Formula  Space group  Method  Result
monoclinic TiZrHf4N4  Pm  PBEsol  unit cell volume 133.4 Å³; number of formula units Z 1; volume per atom 13.34 Å³
orthorhombic Al4RuMo  Cmmm  PBEsol  unit cell volume (12 atoms) 172.9 Å³
tetragonal HfBi2O4F2  I4/mmm  HSE06  unit cell volume 237.2 Å³; number of formula units Z 2; volume per atom 13.18 Å³
orthorhombic Ag4GeTe4  Cmcm  r2SCAN  unit cell volume (Z = 4) 1043 Å³; volume per atom 28.98 Å³
tetragonal TbSF  P4/nmm  r2SCAN  unit cell volume 99.04 Å³; number of atoms in the cell 6
orthorhombic Zn3CaO4  Amm2  r2SCAN  unit cell volume (Z = 2) 219.3 Å³
trigonal In2Te  P-3m1  r2SCAN  unit cell volume 214.3 Å³; number of formula units Z 2
orthorhombic Ta2S5  Pbam  SevenNet-l3i5+D3(BJ) (machine-learned potential)  unit cell volume (14 atoms) 322.4 Å³
rhombohedral Ag4SrPSb  R3m  PET-MAD-S 1.6 (machine-learned potential)  unit cell volume (hexagonal axes) 459.1 Å³; number of atoms in the cell 21
monoclinic PbCa3Te2Br4  Pm  rVV10  unit cell volume 334.5 Å³; number of formula units Z 1
trigonal Pb2GeTeSe2  P3m1  r²SCAN+rVV10  unit cell volume 170.9 Å³; number of atoms in the cell 6; volume per atom 28.48 Å³
ErPt3  Pm-3m  B3LYP  unit cell volume 70.84 Å³; number of formula units Z 1
R8 Ge  -  PBEsol  unit cell volume (hexagonal axes) 494.1 Å³; number of atoms in the cell 24
orthorhombic Tc2Mo2AcGe2  Cmmm  PBE  unit cell volume 272.0 Å³; number of formula units Z 2
AuV2F3  I4/mmm  r²SCAN+U  unit cell volume (Z = 2) 201.0 Å³; volume per atom 16.75 Å³
Gd3CuO6  P-1  HSE06  unit cell volume (10 atoms) 134.0 Å³